Simulation summary

Task: estimate the r²SCAN result for Mg3Ni6Ga2 (Im-3m).
Answer: mean atomic volume 13.8 Å³/atom